{"formula": "Ir2CuAl", "sg": "P3m1", "xc": "r²SCAN", "ρ × λ (directional average) [10⁻¹⁶ Ω m²]": 9.968, "resistivity–mean free path product in the basal plane [10⁻¹⁶ Ω m²]": 8.867, "ρλ along the c-axis [10⁻¹⁶ Ω m²]": 13.26, "isotropic Poisson ratio (VRH)": 0.283, "polycrystalline longitudinal elastic wave velocity v_l [km/s]": 5.232, "aggregate shear-wave velocity V_S [km/s]": 2.879}
{"formula": "AlAgNi", "sg": "No. 107", "xc": "GGA-PBEsol", "ρ × λ (directional average) [10⁻¹⁶ Ω m²]": 8.819, "resistivity–mean free path product in the basal plane [10⁻¹⁶ Ω m²]": 7.834, "ρλ along the c-axis [10⁻¹⁶ Ω m²]": 11.78, "isotropic Poisson ratio (VRH)": 0.349}
{"formula": "hcp Cd", "xc": "r²SCAN", "remark": "doubtful: it relaxed to a cell whose proportions differ from the given one's by over 8%", "ρ × λ (directional average) [10⁻¹⁶ Ω m²]": 12.58, "resistivity–mean free path product in the basal plane [10⁻¹⁶ Ω m²]": 12.73, "ρλ along the c-axis [10⁻¹⁶ Ω m²]": 12.29, "isotropic Poisson ratio (VRH)": 0.332, "polycrystalline longitudinal elastic wave velocity v_l [km/s]": 2.926, "aggregate shear-wave velocity V_S [km/s]": 1.467, "observed": "Poisson's ratio = 0.3 (293 K, isotropic solid), longitudinal speed of sound = 2.78 km/s (plate (bulk) velocity), transverse speed of sound = 1.5 km/s (polycrystal, 293 K)"}
{"formula": "VTiC", "sg": "No. 160", "xc": "GGA-PBEsol", "ρ × λ (directional average) [10⁻¹⁶ Ω m²]": 8.750, "resistivity–mean free path product in the basal plane [10⁻¹⁶ Ω m²]": 9.535, "ρλ along the c-axis [10⁻¹⁶ Ω m²]": 7.513, "isotropic Poisson ratio (VRH)": 0.384, "polycrystalline longitudinal elastic wave velocity v_l [km/s]": 6.833, "aggregate shear-wave velocity V_S [km/s]": 2.968}
{"formula": "W2CSi", "sg": "No. 187", "xc": "r²SCAN", "ρ × λ (directional average) [10⁻¹⁶ Ω m²]": 15.66, "resistivity–mean free path product in the basal plane [10⁻¹⁶ Ω m²]": 20.49, "ρλ along the c-axis [10⁻¹⁶ Ω m²]": 10.64, "isotropic Poisson ratio (VRH)": 0.255, "polycrystalline longitudinal elastic wave velocity v_l [km/s]": 6.276, "aggregate shear-wave velocity V_S [km/s]": 3.598}
{"formula": "AlMo2Nb", "sg": "No. 123", "xc": "GGA-PBEsol", "ρ × λ (directional average) [10⁻¹⁶ Ω m²]": 9.683, "resistivity–mean free path product in the basal plane [10⁻¹⁶ Ω m²]": 16.39, "ρλ along the c-axis [10⁻¹⁶ Ω m²]": 5.324, "isotropic Poisson ratio (VRH)": 0.330, "polycrystalline longitudinal elastic wave velocity v_l [km/s]": 6.128, "aggregate shear-wave velocity V_S [km/s]": 3.089}
{"formula": "Ti2CuAl", "sg": "P4/mmm", "xc": "r²SCAN", "ρ × λ (directional average) [10⁻¹⁶ Ω m²]": 12.26, "resistivity–mean free path product in the basal plane [10⁻¹⁶ Ω m²]": 10.05, "ρλ along the c-axis [10⁻¹⁶ Ω m²]": 21.90, "isotropic Poisson ratio (VRH)": 0.302, "polycrystalline longitudinal elastic wave velocity v_l [km/s]": 6.367, "aggregate shear-wave velocity V_S [km/s]": 3.394}
{"formula": "WTaN", "sg": "No. 156", "xc": "GGA-PBEsol", "ρ × λ (directional average) [10⁻¹⁶ Ω m²]": 6.353, "resistivity–mean free path product in the basal plane [10⁻¹⁶ Ω m²]": 6.934, "ρλ along the c-axis [10⁻¹⁶ Ω m²]": 5.442, "isotropic Poisson ratio (VRH)": 0.350, "polycrystalline longitudinal elastic wave velocity v_l [km/s]": 5.252, "aggregate shear-wave velocity V_S [km/s]": 2.520}